A N_Se center in ZnBeSe2 (I-42d) (in the growth limit that most favours this defect) was studied in r²SCAN with HSE06 band edges, where its formation energy in the +1 charge state with the Fermi level at the valence band maximum equals 3.46 eV, its formation energy in the 0 charge state with the Fermi level at the valence band maximum equals 3.24 eV and its formation energy in the -1 charge state with the Fermi level at the valence band maximum equals 3.34 eV.

A V_Ba center in Ba2OSe (Pmn2_1) (Wyckoff position 2a at (0, 0.07, 0), chemical potentials most favourable to the defect) was studied in r²SCAN+rVV10 with HSE06 band edges, where its formation energy in the +2 charge state with the Fermi level at the valence band maximum equals 0.84 eV, its formation energy in the +1 charge state with the Fermi level at the valence band maximum equals 1.40 eV, its formation energy in the 0 charge state with the Fermi level at the valence band maximum equals 1.53 eV, its formation energy in the -1 charge state with the Fermi level at the valence band maximum equals 2.25 eV and its formation energy in the -2 charge state with the Fermi level at the valence band maximum equals 3.23 eV.

A Sn_In center in PtIn6Ge2O9 (Fm-3m) (in the growth limit that most favours this defect) was studied in r²SCAN with HSE06 band edges (remark: further charges may be stable), where its formation energy in the +1 charge state with the Fermi level at the valence band maximum equals -1.38 eV.

Within r²SCAN+rVV10 with HSE06 band edges, Si on Ga's site in Ga4SbAs3 (P-43m) (in the growth that favours it most) is found to have a formation energy in the +1 charge state with the Fermi level at the valence band maximum of 0.11 eV and a formation energy in the 0 charge state with the Fermi level at the valence band maximum of 0.94 eV.

A Na_K center in moskvinite KNa2YSi6O15 (in the growth limit that most favours this defect) was studied in r²SCAN with HSE06 band edges, where its formation energy in the +1 charge state with the Fermi level at the valence band maximum equals -1.23 eV and its formation energy in the 0 charge state with the Fermi level at the valence band maximum equals 0.05 eV.

Within r²SCAN with HSE06 band edges, a Ba_Rb center in RbNa2TmF6 (R3) (in the growth limit that most favours this defect) (remark: further charges may be stable) is found to have a formation energy in the +1 charge state with the Fermi level at the valence band maximum of -6.88 eV, a formation energy in the 0 charge state with the Fermi level at the valence band maximum of 0.41 eV and a formation energy in the -1 charge state with the Fermi level at the valence band maximum of 9.53 eV.

Within r²SCAN with HSE06 band edges, C on As's site in BeZnGe2As4 (I-42m) (in the growth that favours it most) is found to have a formation energy in the 0 charge state with the Fermi level at the valence band maximum of 2.62 eV and a formation energy in the -1 charge state with the Fermi level at the valence band maximum of 2.64 eV.

In on Al's site in CuAu-ordered InAlAs2 (P-4m2) (in the growth that favours it most) was studied in r²SCAN+rVV10 with HSE06 band edges, where its formation energy in the +1 charge state with the Fermi level at the valence band maximum equals 0.45 eV and its formation energy in the 0 charge state with the Fermi level at the valence band maximum equals -0.01 eV.

Within r²SCAN with HSE06 band edges, a V_K center in K2TiO3 (Cmcm) (in the growth limit that most favours this defect) (remark: further charges may be stable) is found to have a formation energy in the 0 charge state with the Fermi level at the valence band maximum of 1.53 eV and a formation energy in the -1 charge state with the Fermi level at the valence band maximum of 2.51 eV.

An Al_Sn center in NaSn2(PO4)3 (R-3c) (in the growth limit that most favours this defect) was studied in r²SCAN with HSE06 band edges (remark: further charges may be stable), where its formation energy in the 0 charge state with the Fermi level at the valence band maximum equals 1.29 eV and its formation energy in the -1 charge state with the Fermi level at the valence band maximum equals 3.04 eV.

A V_O center in γ-Ba4Ta2O9 (P6_3/m) (Wyckoff position 6h (0.47, 0.05, 0.25), at the chemical potential limit most favourable to the defect) was studied in r²SCAN with HSE06 band edges (remark: From another starting structure this defect rearranged the whole cell, so a lower form exists, its energies are upper limits, and its levels may be wrong), where its formation energy in the +2 charge state with the Fermi level at the valence band maximum equals -6.17 eV, its formation energy in the +1 charge state with the Fermi level at the valence band maximum equals -2.99 eV, its formation energy in the 0 charge state with the Fermi level at the valence band maximum equals 0.79 eV, its formation energy in the -1 charge state with the Fermi level at the valence band maximum equals 5.97 eV and its formation energy in the -2 charge state with the Fermi level at the valence band maximum equals 11.90 eV.

Within r²SCAN with HSE06 band edges, a Cu_Ge center in SrCu2GeSe4 (Ama2) (in the growth limit that most favours this defect) is found to have a formation energy in the -2 charge state with the Fermi level at the valence band maximum of 3.36 eV and a formation energy in the -3 charge state with the Fermi level at the valence band maximum of 5.01 eV.

Within r²SCAN with HSE06 band edges, a Ta_Ge center in GeTa2O6 (Cc) (in the growth limit that most favours this defect) is found to have a formation energy in the +3 charge state with the Fermi level at the valence band maximum of -1.97 eV, a formation energy in the +1 charge state with the Fermi level at the valence band maximum of 2.90 eV, a formation energy in the 0 charge state with the Fermi level at the valence band maximum of 4.77 eV and a formation energy in the -1 charge state with the Fermi level at the valence band maximum of 7.57 eV.

Within r²SCAN with HSE06 band edges, a N_Al center in Li3AlN2 (Ia-3) (in the growth limit that most favours this defect) is found to have a formation energy in the -4 charge state with the Fermi level at the valence band maximum of 17.98 eV.

A Ni_Sn center in stannite Ag2ZnSnS4 (in the growth limit that most favours this defect) was studied in r²SCAN with HSE06 band edges, where its formation energy in the +2 charge state with the Fermi level at the valence band maximum equals 1.90 eV, its formation energy in the +1 charge state with the Fermi level at the valence band maximum equals 1.36 eV, its formation energy in the 0 charge state with the Fermi level at the valence band maximum equals 1.63 eV, its formation energy in the -1 charge state with the Fermi level at the valence band maximum equals 2.31 eV and its formation energy in the -2 charge state with the Fermi level at the valence band maximum equals 3.81 eV.

Within r²SCAN+rVV10 with HSE06 band edges, a N_Se center in La10Se19 (P4_2/n) (8g (0.07, 0.61, 0.75), in the defect's most favourable growth limit) (remark: further charges may be stable) is found to have a formation energy in the +1 charge state with the Fermi level at the valence band maximum of 3.38 eV and a formation energy in the -1 charge state with the Fermi level at the valence band maximum of 3.49 eV.

A V_Cl center in Mg(NH3)2Cl2 (C2/m) (at the chemical potentials of the host's decomposition phases) was studied in r²SCAN+rVV10 with HSE06 band edges (remark: The perfect crystal gains by a distortion that a defect or a carrier set off in another calculation, so it is probably unstable at 0 K, and these numbers are for the undistorted form), where its formation energy in the +1 charge state with the Fermi level at the valence band maximum equals -2.59 eV, its formation energy in the 0 charge state with the Fermi level at the valence band maximum equals 2.10 eV and its formation energy in the -1 charge state with the Fermi level at the valence band maximum equals 7.67 eV.

N on O's site in TiO2-II (Pbcn) (in the growth that favours it most) was studied in r²SCAN with HSE06 band edges (remark: further charges may be stable), where its formation energy in the +3 charge state with the Fermi level at the valence band maximum equals -2.82 eV, its formation energy in the +2 charge state with the Fermi level at the valence band maximum equals -0.96 eV, its formation energy in the +1 charge state with the Fermi level at the valence band maximum equals 0.57 eV, its formation energy in the 0 charge state with the Fermi level at the valence band maximum equals 2.42 eV and its formation energy in the -1 charge state with the Fermi level at the valence band maximum equals 4.17 eV.

Within r²SCAN+rVV10 with HSE06 band edges, an O_i center in 2H-WSe2 (in the growth limit that most favours this defect) (remark: further charges may be stable) is found to have a formation energy in the 0 charge state with the Fermi level at the valence band maximum of 2.18 eV and a formation energy in the -2 charge state with the Fermi level at the valence band maximum of 5.78 eV.

A Te_Zn center in ordered Cd0.75Zn0.25Te (I-42m) (in the growth limit that most favours this defect) was studied in r²SCAN+rVV10 with HSE06 band edges (remark: further charges may be stable), where its formation energy in the +2 charge state with the Fermi level at the valence band maximum equals 0.95 eV, its formation energy in the +1 charge state with the Fermi level at the valence band maximum equals 1.08 eV, its formation energy in the 0 charge state with the Fermi level at the valence band maximum equals 1.57 eV, its formation energy in the -1 charge state with the Fermi level at the valence band maximum equals 2.90 eV and its formation energy in the -2 charge state with the Fermi level at the valence band maximum equals 4.14 eV.

Be on B's site in Cu2GaBS4 (I-4) (in the growth that favours it most) was studied in r²SCAN with HSE06 band edges, where its formation energy in the 0 charge state with the Fermi level at the valence band maximum equals 1.01 eV and its formation energy in the -1 charge state with the Fermi level at the valence band maximum equals 1.10 eV.

Within r²SCAN with HSE06 band edges, a Li_Mg center in Sr3Mg2Cu2As4 (P-3m1) (in the growth limit that most favours this defect) is found to have a formation energy in the 0 charge state with the Fermi level at the valence band maximum of -0.07 eV and a formation energy in the -1 charge state with the Fermi level at the valence band maximum of -0.06 eV.

Within r²SCAN with HSE06 band edges, a Mg_Ti center in Mg6TiO8 (Fm-3m) (in the growth limit that most favours this defect) (remark: further charges may be stable) is found to have a formation energy in the -1 charge state with the Fermi level at the valence band maximum of 4.55 eV and a formation energy in the -2 charge state with the Fermi level at the valence band maximum of 6.90 eV.

Within r²SCAN with HSE06 band edges, a K_Ba center in BaHf(BO3)2 (R-3c) (in the growth limit that most favours this defect) (remark: further charges may be stable) is found to have a formation energy in the 0 charge state with the Fermi level at the valence band maximum of 1.47 eV and a formation energy in the -1 charge state with the Fermi level at the valence band maximum of 2.56 eV.

Within r²SCAN with HSE06 band edges, a Sr_Cu center in SrCuTeF (P4/nmm) (in the growth limit that most favours this defect) is found to have a formation energy in the +1 charge state with the Fermi level at the valence band maximum of 2.71 eV.

Within r²SCAN with HSE06 band edges, an Al_B center in wurtzite BP (in the growth limit that most favours this defect) is found to have a formation energy in the 0 charge state with the Fermi level at the valence band maximum of 2.69 eV.

Within r²SCAN with HSE06 band edges, a Mo_i center in diamond (C) (in the growth limit that most favours this defect) is found to have a formation energy in the -2 charge state with the Fermi level at the valence band maximum of 30.47 eV.

Within r²SCAN with HSE06 band edges, a Be_B center in K3B6O10Br (R3m) (9b position, fractional coordinates 0.25, 0.75, 0.34, optimal growth conditions for forming the defect) (remark: further charges may be stable) is found to have a formation energy in the 0 charge state with the Fermi level at the valence band maximum of 0.83 eV and a formation energy in the -1 charge state with the Fermi level at the valence band maximum of 2.82 eV.

A Mn_Ga center in Sr3Ga3SbSi2O14 (P321) (in the growth limit that most favours this defect) was studied in r²SCAN with HSE06 band edges (remark: further charges may be stable), where its formation energy in the +4 charge state with the Fermi level at the valence band maximum equals -2.68 eV, its formation energy in the +2 charge state with the Fermi level at the valence band maximum equals -3.22 eV, its formation energy in the +1 charge state with the Fermi level at the valence band maximum equals -2.44 eV, its formation energy in the -1 charge state with the Fermi level at the valence band maximum equals 4.13 eV and its formation energy in the -2 charge state with the Fermi level at the valence band maximum equals 10.10 eV.

Within r²SCAN with HSE06 band edges, a Li_Sr center in β-SrCN2 (R-3m) (in the growth limit that most favours this defect) (remark: further charges may be stable) is found to have a formation energy in the 0 charge state with the Fermi level at the valence band maximum of 2.93 eV and a formation energy in the -1 charge state with the Fermi level at the valence band maximum of 4.21 eV.

Within r²SCAN with HSE06 band edges, a Zn_Sc center in MgScGaO4 (Imma) (in the growth limit that most favours this defect) (remark: further charges may be stable) is found to have a formation energy in the 0 charge state with the Fermi level at the valence band maximum of 1.16 eV and a formation energy in the -1 charge state with the Fermi level at the valence band maximum of 2.69 eV.

Zr on La's site in NaLaGa4S8 (Fddd) (site 8a at 0.12 0.12 0.12, in the growth that favours it most) was studied in r²SCAN with HSE06 band edges, where its formation energy in the +1 charge state with the Fermi level at the valence band maximum equals -0.59 eV, its formation energy in the 0 charge state with the Fermi level at the valence band maximum equals 1.43 eV and its formation energy in the -1 charge state with the Fermi level at the valence band maximum equals 4.86 eV.